r2SCAN+rVV10 gives Cs2LaTbS4 (space group P2/m) a conventional cell volume (Z = 1) of 244.5 Å³.